When the CuAlTeS(010) surface (Cc, monoclinic) (terminated by Al over TeS, from the bulk band edges) is calculated with DFT-HSE06, the surface EA is 3.22 eV.